| Formula | Case | Method | Remark | Electron affinity [eV] |
|---|---|---|---|---|
| Mo2SSe2Te | neutral missing selenium atom (site 1 of 2) in a sheet, calculated in a cell of 36 atoms | DFT (PBEsol) | doubtful | 3.85 |